DFT results

At the DFT-r2SCAN level, Mg2MoO5 [Cmcm] (at 5 GPa) shows a distance from Mg to its farthest first-shell neighbor of 2.227 Å and a ΔV/V of -3.512 %. At the DFT-HSE06 level, triclinic Mg$_2$Zn$_3$CdS$_2$Se$_4$ [#1] ((100) in-plane biaxial strain of -1.5%) shows a distance from Mg to its farthest first-shell neighbor of 2.576 Å and an out-of-plane strain normal to (100) of 1.111 %.